Calculated properties

When La₇Bi (space group Fm-3m) is calculated with r²SCAN, the EFG Vzz (Bi) is 0.00 ×10²¹ V/m².
We ran r²SCAN on ZrCu₅ (space group P6/mmm) and found that its spectral reflectance R(λ) at 450 nm is 53 %, its spectral reflectance R(λ) at 550 nm is 59 %, its spectral reflectance R(λ) at 633 nm is 63 % and its spectral reflectance R(λ) at 650 nm is 63 %.
We ran PBEsol with spin–orbit coupling on Sc₂Ni₂Sn (space group P4/mbm) and found that its phonon energy at 50% accumulation of the 77 K electrical resistivity is 14 meV.
We ran r²SCAN on RbNa₂B₆O₁₀Br (space group Pnma) and found that its unsigned quadrupole coupling constant (QCC) of Br is 6.74 MHz and its max. NQR freq. (Br) is 3.51 MHz.
When CuAu6Al (space group I4/mmm) is calculated with r²SCAN, the heat of formation is -0.15 eV atom⁻¹.
We ran BLYP+U on AlVO₄ (space group F-43m) (+2% biaxial strain in the (001) plane) and found that its minimum optical phonon frequency ω_min at the Γ point (imaginary modes negative) is 58.77 cm⁻¹.
When MnIrB(21-31) (space group P-62m) is calculated with r²SCAN, the γ_surf is 2.14 J/m^2.
We ran RPA+ on HSE06's orbitals on Al migration by the interstitial mechanism in ZrO2 (monoclinic, charge +3) (remark: this method missed its lab check) and found that its diffusion barrier in the (1 0 0) plane is 2.40 eV.
We ran r²SCAN with HSE06 band edges on ScRh on diamond(001) (remark: this method failed its lab check) and found that its n-type barrier height is 4.49 eV and its p-type barrier height is 0.81 eV.
We ran r²SCAN on CaAu10Bi (space group Pmmm) and found that its Ca-3d N(EF) per eV per Ca atom is 0.23, its Au-5d N(EF) per eV per Au atom is 0.089, its Bi-6s N(EF) per eV per Bi atom is 0.009 and its Bi-6p N(EF) per eV per Bi atom is 1.32.
When MgHf₄SnC₂ (space group P-6m2) is calculated with r²SCAN, the Hf-5d N(EF) per eV per Hf atom is 0.44, the Sn-5s N(EF) per eV per Sn atom is 0.019, the Sn-5p N(EF) per eV per Sn atom is 0.14 and the C-2p N(EF) per eV per C atom is 0.053.
When SiO₂ (space group P1) is calculated with r²SCAN, the distance to the convex hull is 7 meV atom⁻¹, the cohesive energy per atom is 6.46 eV atom⁻¹ and the ρ is 2.25 g/cm³. In experiments on SiO2 (amorphous, fused quartz), the density is 2200 kg/m³ (298 K). In experiments on SiO2 (phase not stated), the cohesive energy is 6.43 eV per atom (heats of formation).
When H substituting for N in pyrite-type PdN₂ (1 in 32) is calculated with HSE06 (remark: doubtful: it includes the strain energy of another functional's geometry), the energy of substitution is 0.58 eV.
When InBi(11-20) (space group P-6m2) (5.1 Å film) is calculated with HSE06 (remark: doubtful: it includes the strain energy of another functional's geometry), the γ_surf is 0.29 J/m^2.
When Zr₃Ni₄Ge₄ (space group Immm) (+4.5% shear strain between [100] and [010]) is calculated with SCAN+rVV10, the average DOS within approximately ±0.4 eV of the Fermi level is 0.404 states/eV per atom.
We ran rVV10 on Ta₂W₂S₇Te (space group P3m1) and found that its average DOS within approximately ±0.4 eV of the Fermi level is 0.378 states/eV per atom.